First-principles data

crystal  symmetry  case  functional  result
In2GaAs3  No. 119  electron carriers  HSE06 + spin-orbit coupling  largest ratio of power factor to scattering time at 900 K with a thermopower of at least 100 μV/K in magnitude 3.8 ×10¹⁰ W/(m K² s)
Bi3O3(AsO4)  No. 160  hole transport  r2SCAN + spin-orbit coupling  (PF/τ)_max (300 K) 23 ×10¹⁰ W/(m K² s); (PF/τ)_max (600 K) 39 ×10¹⁰ W/(m K² s); (PF/τ)_max (900 K) 45 ×10¹⁰ W/(m K² s)